MgAl4V3B4O16 (P2_1/m) | r²SCAN+U | net magnetic moment 0.00 μB/formula unit